Compound & Symmetry & Functional & Atomic volume [Å^3/atom] \\
\hline
Ni4PdPtRu2 & Pmm2, No. 25 & DFT (r2SCAN) & 12.5 \\